- cesium selenide (Cs$_{2}$Se) (Pbca, #61): r²SCAN net spin moment 0.0 μB per atom
- 3R beta-indium(III) selenide: PBE net spin moment 0.0 μB per atom
- ordered LiMg$_{0.75}$Hg$_{0.25}$ (R3m, #160): r²SCAN net spin moment 0.0 μB per atom
- BiRh$_{2}$Y (Fm$\bar{3}$m, #225): r²SCAN net spin moment 0.0 μB per atom